| Formula | Space group | System | Functional | Remark | Result | experimental value |
|---|---|---|---|---|---|---|
| TaNiGe | P-62m | neutral Ta-on-Ni antisite, 27-atom cell | r2SCAN | - | DOS within ~0.4 eV of EF 0.545 states/eV per atom | - |
| C7H8Se | P21 | - | HSE06+D3 | doubtful | conduction-band effective mass 1.54 m_e | - |
| AuFeO4 | #109 | - | r2SCAN+SOC | - | MAE/V 1.73 MJ/m³; MAE 0.71 meV per magnetic atom | - |
| CdLu2Se4 | #227 | for T = 600 K | r2SCAN+rVV10 | - | cubic force at classical thermal amplitudes (% of harmonic) 29; percentage contribution of four-phonon processes to the scattering of heat-carrying phonons 22; Wigner coherence term as a percentage of total κL 11 | - |
| W2TiTe2Se4 | #156 | - | r2SCAN+rVV10 | - | volume per atom 23 Å³ per atom | - |
| Ba2Ca2As2O | I4/mmm | holes | HSE06+SOC | - | Seebeck coefficient at room temperature and a carrier concentration of 1e+18 cm⁻³ 375 uV/K; Seebeck coefficient at room temperature and a carrier concentration of 1e+19 cm⁻³ 189 uV/K; Seebeck coefficient at room temperature and a carrier concentration of 1e+20 cm⁻³ 65 uV/K | - |
| ZrTi3Nb2Mn12 | P-62m | - | r2SCAN | - | crystallographic density Dx 6.75 g/cm^3; cohesive energy 4.07 eV/atom; total DOS at the Fermi energy 0.54 per eV per atom | - |
| In2Al3As3P2 | Imm2 | - | r2SCAN | - | volume per atom 24 Å³ per atom | - |
| Mg0.1875Cd0.0625Zn0.75O/Mg0.3125Cd0.0625Zn0.625O, pseudomorphic on Mg0.1875Cd0.0625Zn0.75O(10−10) | - | - | HSE06+SOC | this method failed a lab check: barrier for holes | VBM of Mg0.1875Cd0.0625Zn0.75O relative to Mg0.3125Cd0.0625Zn0.625O 0.00705 eV | - |
| Sc2FeRh5B2 | P4/mbm | - | r2SCAN | - | absorptive part of the interband relative permittivity at 3 eV 19; absorptive part of the interband relative permittivity at 5 eV 11 | - |
| pyrite-type PdAs2(100)/rock-salt NiO(100) interface | - | - | r2SCAN+rVV10 | this method failed a lab check: work of separation | W_sep 1.08 J/m^2 | - |
| Cu3Pd5 | #123 | sheared by +2.25% between the [100] and [001] axes | WC | - | DOS within ~0.2 eV of EF 1.144 states/eV per atom | - |
| UCaLiS4 | #74 | - | r2SCAN+rVV10 | - | volume per atom 25 Å³ per atom | - |
| CrInS3 | #36 | - | r2SCAN+rVV10 shifted to the HSE06 gap | - | theoretical blueshift of the absorption onset from the bandgap 0.33 eV; direct optical absorption onset E_onset at 10 μm⁻¹ 2.68 eV; α_direct at λ = 589 nm 0.00 per μm; limiting efficiency of a 0.5-micrometre-thick solar cell based on the direct absorption spectrum 13.7 % | - |
| Pt2MnNb | #139 | - | SevenNet-l3i5 (machine-learned potential) | not the ground state | volume per atom 15 Å³ per atom | - |
| magnesium sulfide | #160 | for T = 600 K | r2SCAN | - | frequency at 50% cumulative lattice thermal conductivity for 100 nm grains 116 1/cm; frequency at 90% cumulative lattice thermal conductivity for 100 nm grains 218 1/cm | - |
| CuLaSe2 | #51 | in the LaCuS2 lattice | PBEsol | without LO-TO splitting | top zone-centre optical mode 304 1/cm | - |
| wurtzite-stannite HgCu2SiSe4 | - | Li_Hg defect | HSE06 | - | E(-/0) - E_VBM 0.04 eV; E_CBM - E(-/0) 1.01 eV | - |
| C10H14CoN8O2 | #12 | - | HSE06 | - | theoretical electronic band gap 4.3 eV | - |
| OsV | #221 | - | r2SCAN | - | N(EF) including spin-orbit coupling 0.80 per eV per atom; cohesive energy including spin-orbit coupling 6.53 eV/atom | - |
| VTiZr2N4 | #156 | - | PBEsol | - | DOS within ~0.2 eV of EF 0.529 states/eV per atom; Hill-averaged shear modulus GH 134.9 GPa; Young's modulus E in the Hill approximation 348.5 GPa; elastic constant C11 496.0 GPa; elastic constant C12 154.6 GPa; elastic constant C13 159.0 GPa | - |
| lead germanate | #143 | - | HSE06 | - | theoretical electronic band gap 3.7 eV | band gap 3.2 eV (single crystal, approximate) |
| ordered La3GeTe1.5S0.5 | #2 | V_La⁰ defect (next to 1 Ge, 2 S and 3 Te), 36-atom host supercell | WC | - | DOS within ~0.4 eV of EF 0.335 states/eV per atom | - |
| GaNi6Ge | #123 | - | r2SCAN | - | plasma frequency ωp 2.65 eV; rms Fermi velocity ⟨v_F²⟩^(1/2) 2.08 ×10⁵ m/s; figure of merit ρ0λ 17.2 ×10⁻¹⁶ Ω m²; ωp,min 2.61 eV; maximum plasma energy ħω_p 2.68 eV; figure of merit ρλ along the optimal transport axis 17.1 ×10⁻¹⁶ Ω m² | - |
| GaMg2PN4 | #31 | under biaxial strain of +1.6% in the (001) plane, other dimensions fixed | PBEsol | - | strain energy per atom 6.765 meV atom⁻¹; mean in-plane stress σ∥ (positive = tensile) 5.922 GPa | - |
| SnRh2Y3 | #123 | - | r2SCAN | - | g(EF) 0.43 per eV per atom | - |
| AlS | C2/m | - | r2SCAN+rVV10 | - | exfoliation energy per unit area 15.4 meV/Å²; energy per atom required to isolate a layer from the bulk 69 meV atom⁻¹; ionisation energy of the monolayer 5.60 eV; electron affinity (EA) of a single layer 3.41 eV | - |
| Pd(001) on MgTiO3(0001) (ilmenite structure) | - | - | r2SCAN+rVV10 | - | vertical distance across the interface 2.04 angstrom | - |
| AlGaBaS4 | #125 | for T = 300 K | r2SCAN+rVV10 | - | κph 4.5 W/m·K; isotopically pure lattice thermal conductivity 4.5 W/m·K; κ_lat (grain size 100 nm) 3.0 W/m·K; thermal diffusivity α (lattice only) 3.1 mm²/s; volumetric specific heat at constant volume 1.44 MJ/(m³ K); heat-capacity-weighted phonon–phonon linewidth in per cent of frequency 1.7 | - |
| Bi2CdK4 | #166 | - | PBEsol | - | Hill-averaged shear modulus GH 5.44 GPa; Young's modulus E in the Hill approximation 14.16 GPa; elastic constant C11 22.03 GPa; elastic constant C12 6.72 GPa; elastic constant C13 5.53 GPa | - |
| SnZnCuO4 | #74 | - | r2SCAN | - | volume per atom 12 Å³ per atom | - |
| SrAs2S4 | #9 | - | r2SCAN+rVV10 | - | average Bader volume of Sr 20.2 Å³; average Bader volume of As 19.8 Å³; average Bader volume of S 29.6 Å³ | - |